DFT results

- Al2SeS (P-6m2): vdW-DF-C09 unit cell volume 185.7 Å³, number of formula units Z 2, volume per atom 23.21 Å³
- monoclinic SrGeB2O6 (No. 14): r²SCAN unit cell volume 432.8 Å³, number of atoms in the cell 40, volume per atom 10.82 Å³
- monoclinic sodium nickel oxide: r²SCAN unit cell volume 77.95 Å³, number of atoms in the cell 8
- orthorhombic ordered Cd0.75Zn0.25Te (No. 65): r²SCAN unit cell volume (16 atoms) 442.1 Å³
- stannite HgCu2SiTe4: r²SCAN cell volume V 448.3 Å³, number of formula units Z 2
- hexagonal Cu2Gd (No. 191): GGA-PBE cell volume 56.97 Å³, number of formula units Z 1, volume per atom 18.99 Å³
- monoclinic ScYCa4Se6 (No. 12): DFT-LDA unit cell volume (Z = 2) 549.7 Å³
- trigonal CuCd2Pt3 (No. 164): OFR2 unit-cell volume 94.31 Å³, number of atoms in the cell 6
- orthorhombic ZnMgCu4Au2 (No. 21): PET-MAD-S 1.6 (machine-learned potential) cell volume 223.3 Å³, number of formula units Z 2
- trigonal OsRe5C2 (No. 164): r²SCAN unit-cell volume 98.24 Å³, number of atoms in the cell 8
- tetragonal Cu2MgSi2 (No. 139): GGA-PBEsol volume of the unit cell 147.6 Å³, number of formula units Z 2
- orthorhombic PtSrGe3 (No. 42): r²SCAN+SOC volume of the unit cell 411.4 Å³, number of formula units Z 4